Calculated properties

Q: What does r2SCAN meta-GGA give for MoTc4N3 (space group No. 187)?
A: The unit cell volume is 87.04 Å³, the number of formula units Z is 1 and the volume per atom is 10.88 Å³.

Task: estimate the r2SCAN meta-GGA result for CaInSe2 (space group P4/mmm).
Answer: unit-cell volume (4 atoms) 103.6 Å³ and volume per atom 25.89 Å³

Q: What does r2SCAN meta-GGA give for NaBC4N4 (space group Fd-3m)?
A: The unit cell volume is 1638 Å³ and the number of formula units Z is 8.

Q: What does HSE06 hybrid DFT give for NaTlF4 (space group No. 65)?
A: The unit cell volume (12 atoms) is 186.0 Å³.